Simulation summary

rhombohedral La₈GeAs₃Te₄ (space group No. 166) by r²SCAN+rVV10 -> bulk modulus K 64 GPa
Zn2Sn2S3Se (space group Cm) by PBEsol -> average distance from the Zn site to its 6 nearest neighbors 2.897 angstrom
orthorhombic RbGdMnS₃ (space group No. 63) by r²SCAN+rVV10 -> computed band gap Eg 1.99 eV
trigonal Th₂CH₂ (space group No. 164) by r2SCAN -> 6d orbital population per Th atom (occupied states) 2.5, 5f orbital population per Th atom (occupied states) 0.5, occupied Th 5f band centre relative to EF -2.39 eV, 2p orbital population per C atom (occupied states) 3.1, occupied C 2p band centre relative to EF -2.18 eV, 1s orbital population per H atom (occupied states) 1.1
orthorhombic Li₃PS₄ (space group No. 31), at 600 kelvin by r2SCAN -> a-axis phonon thermal conductivity κph 2.1 W/(m K), κL,b 1.8 W/(m K), lattice part of the thermal conductivity along c 2.5 W/(m K)
rhombohedral MnWO₃ (space group No. 148) by HSE06 -> computed band gap Eg 0.64 eV
cubic Na₃SbS₄, CB electrons by HSE06 with spin–orbit coupling -> Seebeck coefficient S at T = 600 K and doping concentration 1e+18 cm⁻³ -603 uV/K, Seebeck coefficient S at T = 600 K and doping concentration 1e+19 cm⁻³ -407 uV/K, Seebeck coefficient S at T = 600 K and doping concentration 1e+20 cm⁻³ -226 uV/K, Seebeck coefficient S at T = 600 K and doping concentration 1e+21 cm⁻³ -103 uV/K
SrPb4Se5 (space group Immm) by r²SCAN+rVV10 -> V/N 29.3 A^3/atom
tetragonal Ti₂Fe₂RhIrAl₂ (space group No. 115) by r2SCAN -> avg. Bader vol. (Ti) 8.7 Å³, avg. Bader vol. (Fe) 14.7 Å³, avg. Bader vol. (Rh) 22.0 Å³, avg. Bader vol. (Ir) 24.8 Å³, avg. Bader vol. (Al) 5.5 Å³
cubic VCr₂Mn (space group No. 216) by r2SCAN -> d(log moment)/d(log volume) 1.66, bulk modulus B 101 GPa
tetragonal PbBe₄SSe₄ (space group No. 119), at the lattice parameters of CdBe₄SSe₄ by EV93 -> computed minimum vertical band gap 1.532 eV
hexagonal Li₈CoO₆ (space group No. 185) by r²SCAN+U -> V/N 9.3 A^3/atom
fingerite (Cu₁₁V₆O₂₆) by HSE06 -> size of the largest magnetic moment inside any copper atomic sphere 0.76 μ_B, size of the largest magnetic moment inside any oxygen atomic sphere 0.16 μ_B
orthorhombic Mg₄Te₃S (space group No. 31), S vacancy by r²SCAN+rVV10 with HSE06 band edges (remark: further charges may be stable) -> 0–0 transition energy for electron capture starting from charge state +2 1.95 eV, relaxation energy for electron capture in charge state +2 1.14 eV, average phonon energy for electron capture in charge state +2 13 meV, lower limit of the Huang-Rhys parameter for electron capture at q = +2 87.4, classical electron capture barrier ΔEb (initial charge +2) 0.14 eV, vertical emission energy for radiative electron capture by the +2 state 0.81 eV
MgIr4Ga3 (space group P4/mmm) by r2SCAN -> unscreened plasma frequency 5.62 eV, root-mean-square Fermi velocity 11.1 ×10⁵ m/s, bulk resistivity × electron mean free path 17.6 ×10⁻¹⁶ Ω m², ħω_p,min 5.39 eV, maximum Drude plasma frequency 5.74 eV, figure of merit ρλ along the optimal transport axis 16.9 ×10⁻¹⁶ Ω m²
NiB contact to Ge(100) by r²SCAN with HSE06 band edges (remark: this method failed its lab check) -> Schottky barrier to the conduction band 0.63 eV, Schottky barrier to the valence band 0.03 eV